With HSE06, we obtain for the Zr_Al–Zr_Al center in aluminum nitride (AlN) (remark: another spin is within 0.1 eV) a magnetic moment (q = 0) of 2 μB.
Calculations on P on N's site next to a vacancy of N in wurtzite GaN [P63mc] with HSE06 yield a magnetic moment (q = +3) of 0 μB, a magnetic moment (q = +1) of 0 μB, a magnetic moment (q = 0) of 1 μB and a magnetic moment (q = -1) of 0 μB.
With HSE06, we obtain for C on Si's site next to N on O's site in alpha-quartz SiO2 [P3221] a magnetic moment (q = 0) of 1 μB and a magnetic moment (q = -1) of 0 μB.
Calculations on the Ga_Zn–N_O center in IGZO (InGaZnO4) [P2/m, No. 10] (ordered alloy phase) with HSE06 (remark: Ga_Zn–N_O(+4) may not be converged) yield a magnetic moment (q = +4) of 2 μB.